compound	symmetry	theory	free f ion's effective moment at 300 K [μB]
SmBiPo	P4/nmm	the free ion's multiplets	1.6
Eu(OH)3	P-1	the free ion's multiplets	3.1
LiYbCu2P2	P-3m1	the free ion's multiplets	4.5